tetragonal Cs$_{4}$Li$_{4}$PoTe$_{3}$ (I4mm, #107) / DFT-PBEsol / unit cell volume 826.5 Å³ / number of formula units Z 2 / volume per atom 34.44 Å³
Pb6SSe3Te2 (Pm) / DFT (LDA) / unit cell volume (12 atoms) 338.7 Å³
In2(CN2)3 (P-31m) / DFT-r2SCAN / unit cell volume 303.8 Å³ / number of atoms in the cell 22
rhombohedral NaCa$_{3}$OsO$_{6}$ (R$\bar{3}$c, #167) / DFT-r2SCAN / unit cell volume (hexagonal axes) 827.6 Å³ / number of atoms in the cell 66 / volume per atom 12.54 Å³
matlockite-type BaIF / DFT-r2SCAN / unit cell volume (6 atoms) 176.2 Å³ / volume per atom 29.36 Å³
YCuP2Se6 (P-31c) / rev-vdW-DF2 / unit cell volume (20 atoms) 488.6 Å³
tetragonal BaPd$_{2}$AuSb (P4/nmm, #129) / DFT-r2SCAN / unit cell volume 240.2 Å³ / number of formula units Z 2
BiF3 (Pnma) / DFT-r2SCAN / unit cell volume 222.6 Å³ / number of formula units Z 4 / volume per atom 13.91 Å³